Simulation summary

Task: estimate the r²SCAN result for the 155Gd Mössbauer spectrum of Gd₃Mg₃InGa₂ in P6̄2m.
Answer: isomer shift against a source in SmPd3 (Gd) 0.41 mm/s, quadrupole coupling (Gd) 5.46 mm/s, field gradient Vzz (Gd) 12.4 ×10²¹ V/m² and field gradient's asymmetry (Gd) 0.97

Q: What does r²SCAN give for the 155Gd Mössbauer spectrum of Gd2Fe17C3 in R-3m?
A: The isomer shift against a source in SmPd3 (Gd) is 0.39 mm/s, the quadrupole coupling (Gd) is 6.70 mm/s, the field gradient Vzz (Gd) is 15.2 ×10²¹ V/m² and the field gradient's asymmetry (Gd) is 0.00.